| formula | symmetry | theory | result |
|---|---|---|---|
| Na2SrWF8 | Pmmm | r2SCAN+U | electron effective mass along [100] 0.63 m_e; electron effective mass along the b axis 44 m_e |
| K2SrPbO4 | P2/m | r²SCAN | effective electron mass at 11° to the a direction 0.35 m_e; electron effective mass along the b axis 0.38 m_e; conduction-band effective mass at 11° from the normal to the (001) plane 0.49 m_e |